| Compound | Space group | Case | Theory | Remark | Result |
|---|---|---|---|---|---|
| wurtzite InN | P63mc | S on N's site | DFT-HSE06 | further charges may be stable | (+1/0) CTL above the VBM 0.67 eV; (+1/0) CTL below the CBM 0.00 eV |
| CaInF5 (calcium indium fluoride) | C2/c | Mg_{In} | r2SCAN with HSE06 band edges | further charges may be stable | (0/-1) CTL above the VBM 3.40 eV; (0/-1) CTL below the CBM 3.97 eV |
| BaNbSbO6 | P-31c | O vacancy | r2SCAN with HSE06 band edges | further charges may be stable | (+2/0) CTL above the VBM 2.41 eV; (+2/0) CTL below the CBM 1.79 eV |
| Pb4ZrTi3O12 (lead zirconium titanium oxide) | I4mm | V_{O}, 4b (0, 0.5, 0.07) | r2SCAN with HSE06 band edges | - | (+2/0) CTL above the VBM 2.77 eV; (+2/0) CTL below the CBM 0.56 eV |
| Zn2SnSiP4 | I-4 | Al_{Si} | DFT-HSE06 | - | (0/-1) CTL above the VBM 0.04 eV; (0/-1) CTL below the CBM 1.91 eV |
| CuCdGaS3 | Cm | Mg on Cu's site | DFT-HSE06 | - | (+1/0) CTL above the VBM 1.39 eV; (+1/0) CTL below the CBM 0.02 eV |
| alpha-Al2O3 | R-3c | Ge on Al's site next to interstitial H | DFT-HSE06 | - | (+2/0) CTL above the VBM 4.57 eV; (+2/0) CTL below the CBM 3.53 eV; (0/-1) CTL above the VBM 5.80 eV; (0/-1) CTL below the CBM 2.31 eV; (-1/-2) CTL above the VBM 6.02 eV; (-1/-2) CTL below the CBM 2.08 eV |
| CsMgH3 (cesium magnesium hydride) | R-3m | Cu_{i} | DFT-HSE06 | - | (+3/+1) CTL above the VBM 0.42 eV; (+3/+1) CTL below the CBM 3.26 eV; (+1/0) CTL above the VBM 3.53 eV; (+1/0) CTL below the CBM 0.15 eV |
| 2H-CuInO2 | P63/mmc | N on O's site | DFT-HSE06 | further charges may be stable | (0/-1) CTL above the VBM 0.57 eV; (0/-1) CTL below the CBM 1.11 eV |
| AgBi2InS5 (silver bismuth indium sulfide) | Cmc2_1 | Ni_{In} | DFT-HSE06 | further charges may be stable | (-1/-2) CTL above the VBM 1.76 eV; (-1/-2) CTL below the CBM 0.10 eV |
| Sr3(BO3)P | P63/mmc | O vacancy | r2SCAN with HSE06 band edges | - | (+2/+1) CTL above the VBM 0.50 eV; (+2/+1) CTL below the CBM 2.41 eV; (+1/0) CTL above the VBM 1.09 eV; (+1/0) CTL below the CBM 1.82 eV |
| Cd2Ge2As3P | C2 | Ge_{Cd} | r2SCAN+rVV10 with HSE06 band edges | further charges may be stable | (+2/+1) CTL above the VBM 0.54 eV; (+2/+1) CTL below the CBM 0.28 eV; (+1/0) CTL above the VBM 0.68 eV; (+1/0) CTL below the CBM 0.13 eV |